DFT results

formula  theory  cell volume V (6 atoms) [Å³]  volume per atom [Å³]
CaC2-type lanthanum carbide  SCAN  102.2  17.03